We ran r2SCAN+rVV10 on an amorphous solid of 98.0% SnO2, 2.0% Sb2O5 by moles (remark: a learned potential made the glass) and found that its electronic dielectric constant is 4.40 and its static dielectric constant is 16.7.
We ran DFT-r2SCAN on MgCd4O5 (space group I4/m) and found that its rms displacement along one axis at 298 K (Mg) is 0.093 Å, its rms displacement along one axis at 298 K (Cd) is 0.076 Å and its rms displacement along one axis at 298 K (O) is 0.088 Å.
When Ba3Y3ScSe8 (space group R-3m) is calculated with r2SCAN+rVV10, the field gradient Vzz (Ba) is -8.52 ×10²¹ V/m², the field gradient's asymmetry (Ba) is 0.23, the quadrupole coupling size (Ba) is 48.6 MHz, the highest NQR line (Ba) is 24.5 MHz, the field gradient Vzz (Y) is -1.11 ×10²¹ V/m² and the field gradient's asymmetry (Y) is 0.75.
When substitutional In on the B site (InB) in Ga₂BP₃ (space group Cm, No. 8) (on 1 of 6 sublattice sites) is calculated with DFT-r2SCAN, the computed widest gap near the Fermi level is 1.293 eV and the computed gap between filled and empty levels is 1.293 eV.
When CaSbAsO₆ (space group P3̄1c, No. 163) (evaluated at temperature T = 600 K) is calculated with DFT-r2SCAN, the frequency below which heat is carried (50%) is 85 cm-1 and the frequency below which heat is carried (90%) is 224 cm-1.
We ran r2SCAN+D3(BJ)-ATM on Fr2HfF6 (space group P-3m1) and found that its formation energy is -3.71 eV/atom.
We ran DFT-HSE06 on TaW2Mo (space group Immm) (at 16 GPa) and found that its density of states within about 0.2 eV of the Fermi level is 0.303 states/eV per atom and its mean Fermi velocity is 9.115 10⁵ m/s.
When the (110) surface of FeCoNi3 (space group I4mm) (5.2 Å film) is calculated with DFT-PBEsol, the density of states within about 0.2 eV of the Fermi level is 1.468 states/eV per atom, the spin polarisation near the Fermi level is -69.27 % and the largest spin moment on one atom is 2.959 μB.
We ran DFT-r2SCAN on TbFe₆Sn₆ (space group Cmcm, No. 63) and found that its electrons per atom (filled shells, Sn 5p) is 2.9 and its band centre from the Fermi level (filled shells, Sn 5p) is -3.82 eV.
We ran r2SCAN with HSE06's shift on amorphous In39Sn35Ga26 oxide (remark: a learned potential made the glass) and found that its refractive index at 633 nm is 2.063.
We ran DFT-r2SCAN on MoPt6Cu (space group P4/mmm) and found that its sizes of spin moments (with spin-orbit coupling, Mo) is 0.27 μB.
We ran DFT-r2SCAN on Er2Rh3Si (space group R-3m) and found that its vibrational free energy (50 K) is 28 meV/atom, its vibrational free energy (100 K) is 23 meV/atom, its vibrational free energy (200 K) is 1 meV/atom, its vibrational free energy (298 K) is -32 meV/atom, its vibrational free energy (600 K) is -176 meV/atom and its vibrational free energy (1000 K) is -427 meV/atom.